Calculated properties

Compound  Space group  Functional  Energy difference between the n-type and p-type doping limits [eV]
PtSiSb  Pbca, no. 61  derived from HSE06, and from the study of doping limits (r2SCAN, against HSE06's band edges)  1.45
Hg2ZnTe3  Cc, no. 9  derived from HSE06, and from the study of doping limits (r2SCAN+rVV10, against HSE06's band edges)  1.34
La15AgO24  I4/m, no. 87  derived from HSE06, and from the study of doping limits (r2SCAN, against HSE06's band edges)  1.47